Calculated properties

* Cd<sub>3</sub>SnSeTe<sub>3</sub> (No. 160): DFT-HSE06 volume of the conventional unit cell (hexagonal axes, Z = 3) 860.4 Å³
* Sc<sub>2</sub>MgSe<sub>4</sub> (No. 160): DFT-HSE06 volume of the unit cell (hexagonal axes) 551.2 Å³, number of atoms in the cell 21